Calculated properties

r²SCAN+rVV10 predicts that amorphous Hf₂₈.₆Si₃.₄Al₁.₇O₆₆.₄ (remark: a learned potential made the glass) has an electronic dielectric constant of 4.12 and a static dielectric constant of 17.4.
r²SCAN+rVV10 predicts that amorphous As5S85Se10 (remark: a learned potential made the glass) has an electronic dielectric constant of 4.83 and a static dielectric constant of 5.35.
r²SCAN+rVV10 gives amorphous Si₀.₂₁₄B₀.₂₄₃N₀.₅₄₃:H (30 at.% H, 1.950 g/cc) (remark: a learned potential made the glass) an electronic dielectric constant of 3.27 and a static dielectric constant of 5.28.
r²SCAN+rVV10 gives amorphous Zn₁₆.₇Sn₁₀.₇Ge₇.₂Al₅.₂O₆₀.₂ (remark: a learned potential made the glass) an electronic dielectric constant of 3.79 and a static dielectric constant of 13.1.
r²SCAN+rVV10 predicts that amorphous Sn71Ga16Mg13 oxide (remark: a learned potential made the glass) has an electronic dielectric constant of 4.09 and a static dielectric constant of 14.7.
r²SCAN+rVV10 gives amorphous silicon-antimony-selenium (15 at.% Si, 30 at.% Sb and 55 at.% Se) (remark: a learned potential made the glass) an electronic dielectric constant of 8.35 and a static dielectric constant of 16.2.
r²SCAN+rVV10 predicts that amorphous Ge44Se56 (remark: a learned potential made the glass) has an electronic dielectric constant of 9.37 and a static dielectric constant of 17.6.
r²SCAN+rVV10 gives amorphous ZTO (Sn:Zn = 57:43) (remark: a learned potential made the glass) an electronic dielectric constant of 4.32 and a static dielectric constant of 16.8.
r²SCAN+rVV10 predicts that amorphous Al₃₂.₃Zr₁₀.₂O₃₄.₅N₂₃ (remark: a learned potential made the glass) has an electronic dielectric constant of 4.13 and a static dielectric constant of 13.5.
r²SCAN+rVV10 gives amorphous Al₄₄.₈O₃₁.₅N₂₃.₈ (remark: a learned potential made the glass) an electronic dielectric constant of 3.46 and a static dielectric constant of 9.13.
r²SCAN+rVV10 gives amorphous IZO (In:Zn = 71:29) (remark: a learned potential made the glass) an electronic dielectric constant of 4.56 and a static dielectric constant of 15.9.
r²SCAN+rVV10 predicts that amorphous Ti₁₂.₃Zr₉.₇Nb₆.₁Si₄.₂O₆₇.₇ (remark: a learned potential made the glass) has an electronic dielectric constant of 4.65 and a static dielectric constant of 21.5.